Computed values

| Compound | Symmetry | Case | Functional | Result |
|---|---|---|---|---|
| KTlO | C2/m | (100) surface plane, K-terminated, with Tl beneath, from the bulk band edges | r2SCAN meta-GGA | surface ionization energy 3.60 eV |
| Ba3Sn4Bi4 | Immm | - | r2SCAN+rVV10 | absorption of a small sphere in water (400 to 700 nm) 14 μm²/μm³; absorption of a small sphere in water (700 to 1350 nm) 5.1 μm²/μm³ |
| RaSr3I8 | R-3m | - | r2SCAN+rVV10 | theoretical least direct gap 4.00 eV; theoretical band gap with spin-orbit coupling 3.77 eV |
| CsMg4BiSb2 | P4/mmm | - | r2SCAN+SOC | r2SCAN gap with the coupling 0.75 eV |
| Rb2CdZnH2Te2 | Pmc21 | - | r2SCAN+rVV10 | volume 28.0 Å³ per atom |
| Ca3Pd5Zn2 | P4/mbm | - | r2SCAN meta-GGA | interband ε2 (0.5 eV) 60; interband ε2 (0.75 eV) 36; interband ε2 (1 eV) 34; interband ε2 (1.25 eV) 23; interband ε2 (1.5 eV) 15; interband ε2 (2 eV) 13 |
| InGaSb2(100) [zincblende (110)] on a monoclinic alumina(100) substrate | - | - | r2SCAN+rVV10 with HSE06 band edges | valence offset (film less substrate) 3.63 eV; conduction offset (film less substrate) -2.89 eV |
| scheelite-type BaMoO4 | I4_1/a | Cd dopant on a Mo site (Cd_Mo), 1 in 4 | MVS | theoretical gap between filled and empty levels 1.414 eV |